First-principles data

- Sr5Nb4O15 (P-3c1): r²SCAN+rVV10 unit-cell volume 632.2 Å³, number of atoms in the cell 48, volume per atom 13.17 Å³